DFT results

Formula, Symmetry, Functional, Result, experimental value
CeIn5Ru, P4/mmm, r2SCAN meta-GGA, energy above hull 2 meV/atom; cohesive energy 3.60 eV/atom; states at Fermi level 0.48 per eV per atom; unenhanced Sommerfeld coefficient 7.91 mJ/(mol K²); density 8.17 g/cm³, -
B4MoRh2, Immm, r2SCAN meta-GGA, energy above hull 64 meV/atom; cohesive energy 6.27 eV/atom; states at Fermi level 0.25 per eV per atom; unenhanced Sommerfeld coefficient 4.13 mJ/(mol K²); density 8.83 g/cm³, -
Eu3S8Si2, R-3c, r2SCAN meta-GGA, energy above hull 0.0 meV/atom; cohesive energy 4.62 eV/atom; states at Fermi level 0.85 per eV per atom; unenhanced Sommerfeld coefficient 26.0 mJ/(mol K²); density 4.14 g/cm³, -
SnTeZr, P4/nmm, r2SCAN meta-GGA, energy above hull 0.0 meV/atom; cohesive energy 4.52 eV/atom; states at Fermi level 0.22 per eV per atom; unenhanced Sommerfeld coefficient 1.56 mJ/(mol K²); density 7.61 g/cm³; formation energy with spin-orbit coupling -0.777 eV/atom, "density 7.826 g/cm³ (tetragonal, calculated from X-ray cell)"
AlLa12Ni5, Immm, r2SCAN meta-GGA, energy above hull 8 meV/atom; cohesive energy 4.34 eV/atom; states at Fermi level 0.88 per eV per atom; unenhanced Sommerfeld coefficient 37.6 mJ/(mol K²); density 6.41 g/cm³, -
Nb2Ni2Au, P4/mbm, r2SCAN meta-GGA, energy above hull 52 meV/atom; cohesive energy 5.31 eV/atom; states at Fermi level 0.78 per eV per atom; unenhanced Sommerfeld coefficient 9.25 mJ/(mol K²); density 11.23 g/cm³; formation energy with spin-orbit coupling -0.205 eV/atom, -
La8Sb3P3, C2, r2SCAN+rVV10, energy above hull 61 meV/atom; cohesive energy 5.19 eV/atom; states at Fermi level 0.83 per eV per atom; unenhanced Sommerfeld coefficient 27.6 mJ/(mol K²); density 6.37 g/cm³; formation energy with spin-orbit coupling -1.418 eV/atom, -
TiV2W, P4/mmm, r2SCAN meta-GGA, energy above hull 46 meV/atom; cohesive energy 5.50 eV/atom; states at Fermi level 0.84 per eV per atom; unenhanced Sommerfeld coefficient 7.88 mJ/(mol K²); density 9.30 g/cm³; formation energy with spin-orbit coupling 0.003 eV/atom, -
Ag7BiMg2Sn2, Cmmm, r2SCAN meta-GGA, energy above hull 111 meV/atom; cohesive energy 2.67 eV/atom; states at Fermi level 0.33 per eV per atom; unenhanced Sommerfeld coefficient 9.5 mJ/(mol K²); density 8.39 g/cm³; formation energy with spin-orbit coupling 0.030 eV/atom, -
Nb3Ta4W2, C2/m, r2SCAN meta-GGA, energy above hull 37 meV/atom; cohesive energy 7.47 eV/atom; states at Fermi level 1.04 per eV per atom; unenhanced Sommerfeld coefficient 22.14 mJ/(mol K²); density 14.47 g/cm³; formation energy with spin-orbit coupling -0.012 eV/atom, -
Mn2O7Pt2, Fd-3m, r2SCAN+U, energy above hull 58 meV/atom; states at Fermi level 0.25 per eV per atom; unenhanced Sommerfeld coefficient 6.6 mJ/(mol K²); density 8.64 g/cm³; formation energy with spin-orbit coupling -1.276 eV/atom, -
AuCa2Pt2, Immm, r2SCAN meta-GGA, energy above hull 10 meV/atom; cohesive energy 4.74 eV/atom; states at Fermi level 0.33 per eV per atom; unenhanced Sommerfeld coefficient 3.85 mJ/(mol K²); density 10.34 g/cm³; formation energy with spin-orbit coupling -0.920 eV/atom, -
GaNiRhZr, I-4m2, r2SCAN meta-GGA, energy above hull 91 meV/atom; cohesive energy 5.34 eV/atom; states at Fermi level 0.22 per eV per atom; unenhanced Sommerfeld coefficient 2.08 mJ/(mol K²); density 9.04 g/cm³, -
AlAu6Pd, Amm2, r2SCAN meta-GGA, energy above hull 43 meV/atom; cohesive energy 3.72 eV/atom; states at Fermi level 0.29 per eV per atom; unenhanced Sommerfeld coefficient 5.52 mJ/(mol K²); density 16.25 g/cm³; formation energy with spin-orbit coupling -0.197 eV/atom, -
CsMgMn2I8, R-3, r2SCAN+U+rVV10, energy above hull 97 meV/atom; states at Fermi level 0.61 per eV per atom; unenhanced Sommerfeld coefficient 17.4 mJ/(mol K²); density 4.56 g/cm³; formation energy with spin-orbit coupling -0.943 eV/atom, -
CaSr2Zn9, R-3m, r2SCAN meta-GGA, energy above hull 69 meV/atom; cohesive energy 1.78 eV/atom; states at Fermi level 0.43 per eV per atom; unenhanced Sommerfeld coefficient 12.0 mJ/(mol K²); density 5.66 g/cm³, -
ScPtSi3, P2/m, r2SCAN meta-GGA, energy above hull 67 meV/atom; cohesive energy 5.44 eV/atom; states at Fermi level 0.24 per eV per atom; unenhanced Sommerfeld coefficient 2.80 mJ/(mol K²); density 6.39 g/cm³; formation energy with spin-orbit coupling -0.692 eV/atom, -
Ag4Ca3Y, P4/mmm, r2SCAN meta-GGA, energy above hull 23 meV/atom; cohesive energy 3.02 eV/atom; states at Fermi level 0.81 per eV per atom; unenhanced Sommerfeld coefficient 15.36 mJ/(mol K²); density 5.37 g/cm³, -
RhSiY, P21/c, r2SCAN meta-GGA, energy above hull 17 meV/atom; cohesive energy 5.84 eV/atom; states at Fermi level 0.39 per eV per atom; unenhanced Sommerfeld coefficient 2.76 mJ/(mol K²); density 6.57 g/cm³, -
Mn3Sb2, R-3m, r2SCAN meta-GGA, energy above hull 89 meV/atom; cohesive energy 3.06 eV/atom; states at Fermi level 0.49 per eV per atom; unenhanced Sommerfeld coefficient 5.75 mJ/(mol K²); density 6.94 g/cm³; formation energy with spin-orbit coupling -0.104 eV/atom, -
GaNbNi4, C2/m, r2SCAN meta-GGA, energy above hull 90 meV/atom; cohesive energy 4.89 eV/atom; states at Fermi level 0.67 per eV per atom; unenhanced Sommerfeld coefficient 9.42 mJ/(mol K²); density 9.04 g/cm³, -
Al2Ga8Mg, Cmmm, r2SCAN meta-GGA, energy above hull 131 meV/atom; cohesive energy 2.79 eV/atom; states at Fermi level 0.38 per eV per atom; unenhanced Sommerfeld coefficient 9.8 mJ/(mol K²); density 5.26 g/cm³, -
MoNbTaW, P4mm, r2SCAN meta-GGA, energy above hull 15 meV/atom; cohesive energy 7.11 eV/atom; states at Fermi level 0.57 per eV per atom; unenhanced Sommerfeld coefficient 5.40 mJ/(mol K²); density 13.75 g/cm³; formation energy with spin-orbit coupling -0.114 eV/atom, "MoNbTaW (bcc, Im-3m): density 13.7 g/cm³"
B2NiRh3, Ibam, r2SCAN meta-GGA, energy above hull 35 meV/atom; cohesive energy 5.84 eV/atom; states at Fermi level 0.58 per eV per atom; unenhanced Sommerfeld coefficient 8.16 mJ/(mol K²); density 9.52 g/cm³, -
La2MoN5Ta, P21, r2SCAN meta-GGA, energy above hull 100 meV/atom; cohesive energy 6.33 eV/atom; states at Fermi level 0.11 per eV per atom; unenhanced Sommerfeld coefficient 2.43 mJ/(mol K²); density 8.08 g/cm³; formation energy with spin-orbit coupling -1.286 eV/atom, -
Y2Fe15Co2, R-3m, r2SCAN meta-GGA, energy above hull 65 meV/atom; cohesive energy 4.61 eV/atom; states at Fermi level 0.49 per eV per atom; unenhanced Sommerfeld coefficient 22.0 mJ/(mol K²); density 7.24 g/cm³, -
Au2In3Pd, Cmmm, r2SCAN meta-GGA, energy above hull 89 meV/atom; cohesive energy 3.31 eV/atom; states at Fermi level 0.27 per eV per atom; unenhanced Sommerfeld coefficient 3.84 mJ/(mol K²); density 11.38 g/cm³; formation energy with spin-orbit coupling -0.287 eV/atom, -
SrRh5P2, Immm, r2SCAN meta-GGA, energy above hull 0.0 meV/atom; cohesive energy 5.24 eV/atom; states at Fermi level 0.42 per eV per atom; unenhanced Sommerfeld coefficient 7.92 mJ/(mol K²); density 8.74 g/cm³, -
AlIrSc2, P4/mmm, r2SCAN meta-GGA, energy above hull 80 meV/atom; cohesive energy 5.50 eV/atom; states at Fermi level 0.51 per eV per atom; unenhanced Sommerfeld coefficient 4.84 mJ/(mol K²); density 7.18 g/cm³; formation energy with spin-orbit coupling -0.794 eV/atom, -
Au2Pd9Sb, P4/mmm, r2SCAN meta-GGA, energy above hull 18 meV/atom; cohesive energy 4.04 eV/atom; states at Fermi level 0.75 per eV per atom; unenhanced Sommerfeld coefficient 21.1 mJ/(mol K²); density 12.96 g/cm³; formation energy with spin-orbit coupling -0.186 eV/atom, -
AsCu2Se4, P-42m, r2SCAN meta-GGA, energy above hull 59 meV/atom; cohesive energy 3.07 eV/atom; states at Fermi level 0.76 per eV per atom; unenhanced Sommerfeld coefficient 12.53 mJ/(mol K²); density 5.42 g/cm³, -
CaPdGa5, P4/mmm, r2SCAN meta-GGA, energy above hull 87 meV/atom; cohesive energy 3.32 eV/atom; states at Fermi level 0.30 per eV per atom; unenhanced Sommerfeld coefficient 4.90 mJ/(mol K²); density 6.35 g/cm³, -